Task: estimate the HSE06 + SOC result for p-type conduction in tetragonal TiPbO3.
Answer: Seebeck coefficient α for a doping density of 1e+18/cm³ at 900 K 627 uV/K, Seebeck coefficient α for a doping density of 1e+19/cm³ at 900 K 430 uV/K, Seebeck coefficient α for a doping density of 1e+20/cm³ at 900 K 237 uV/K and Seebeck coefficient α for a doping density of 1e+21/cm³ at 900 K 86 uV/K

Task: estimate the HSE06 hybrid DFT result for BaCuPaS4 (P21/m).
Answer: calculated band gap 1.51 eV

Q: What does r²SCAN + SOC give for electrons as charge carriers in Zn3Se2S (Cc)?
A: The maximum S²σ/τ at 300 K is 1.5 ×10¹⁰ W/(m K² s), the maximum S²σ/τ at 600 K is 4.2 ×10¹⁰ W/(m K² s) and the maximum S²σ/τ at 900 K is 7.5 ×10¹⁰ W/(m K² s).

Q: What does PBEsol+D3(BJ) give for In2NP (Pmc21)?
A: The volume per atom is 19.5 Å^3/atom.